Simulation summary

Compound & Symmetry & System & Theory & Remark & Result \\
\hline
ordered FePd$_6$Zn$_{0.5}$Hg$_{0.5}$ & No. 139 & - & PBEsol+DMFT & - & highest long-lived on-site d-electron moment in the paramagnetic (PM) phase 2.950 μ_B; largest instantaneous d-electron local moment 3.061 μ_B \\
wurtzite indium monophosphide & - & conduction electrons & HSE06 + SOC & - & highest power factor normalised by the relaxation time at 300 K with a Seebeck coefficient of magnitude no less than 100 microvolts per K 1.2 ×10¹⁰ W/(m K² s); highest power factor normalised by the relaxation time at 600 K with a Seebeck coefficient of magnitude no less than 100 microvolts per K 3.5 ×10¹⁰ W/(m K² s) \\
copper scandium zirconium sulfide (CuScZrS$_4$) & No. 74 & holes in the valence band & r2SCAN + SOC & The undoped crystal's own electrons and holes change the coefficient by 10 μV/K or more up to 10¹⁹ per cm³ at 300 K, up to 10²⁰ at 600 K and up to 10²⁰ at 900 K, and the second set's often at heavier doping and lower temperature too. Those values, of which some even have their sign reversed, hang on the gap, and on giving electrons and holes the same relaxation time. r2SCAN usually makes a gap too narrow. HSE06 gives these bands a gap of 0.74 eV & S at carrier concentration 1e+18 cm⁻³ and T = 300 K 29 μV/K; S at carrier concentration 1e+19 cm⁻³ and T = 300 K 297 μV/K; S at carrier concentration 1e+20 cm⁻³ and T = 300 K 165 μV/K; S at carrier concentration 1e+21 cm⁻³ and T = 300 K 50 μV/K \\
C$_2$H$_2$Cl$_4$ & No. 14 & - & r2SCAN+rVV10 & - & ΔE$_f$ -0.35 eV/atom \\
VFe$_{14}$Ir intermetallic & No. 65 & - & r²SCAN & - & saturation magnetic polarisation J$_s$ 2.12 T; electron spin polarisation at ε$_F$ -38 % \\
La$_3$Pd$_4$Ge$_2$Si$_2$ & No. 71 & - & r²SCAN & - & mean atoms-in-molecules (AIM) charge on La 1.60 e; mean atoms-in-molecules (AIM) charge on Pd -0.84 e; mean atoms-in-molecules (AIM) charge on Ge -0.16 e; mean atoms-in-molecules (AIM) charge on Si -0.56 e \\
ordered Ga$_{0.75}$Al$_{0.25}$P & No. 215 & P vacancy (V$_{P}$) & HSE & further charges may be stable & E(3+/+) - E$_{VBM}$ 0.31 eV; E$_{CBM}$ - E(3+/+) 1.98 eV; E(+/−) - E$_{VBM}$ 1.29 eV; E$_{CBM}$ - E(+/−) 1.00 eV; E(−/3−) - E$_{VBM}$ 2.11 eV; E$_{CBM}$ - E(−/3−) 0.18 eV \\
2H-tungsten(IV) sulfide & - & T = 600 K & r2SCAN+rVV10 & - & κ$_L$,a 90 W/m·K; κ$_{ph}$ ∥ b 90 W/m·K; phonon thermal conductivity parallel to c 0.95 W/m·K \\
film of crystalline Ti$_3$HfN$_4$ on a-Al$_2$O$_3$, with 2 O/nm² at the interface & - & - & r2SCAN with HSE06 band edges & a learned potential made the glass; doubtful & hole injection barrier 4.162 eV \\
Mo$_2$P$_4$O$_{15}$ & No. 14 & - & HSE & - & computed lowest direct bandgap 3.38 eV \\
Ta$_3$Re$_2$ intermetallic & No. 139 & NSP calculation & r²SCAN & - & atomic volume 16.5 Å³/atom \\
non-crystalline Cr–Al–C (50 at.% Cr, 25 at.% Al and 25 at.% C) & - & - & r²SCAN & a learned potential made the glass; this method failed its lab check & total thermal conductivity at 100 K 1.64 W/m·K; total thermal conductivity at 150 K 2.39 W/m·K; total thermal conductivity at 200 K 3.06 W/m·K; total thermal conductivity at 250 K 3.69 W/m·K; total thermal conductivity at 400 K 5.52 W/m·K; total thermal conductivity at 500 K 6.73 W/m·K \\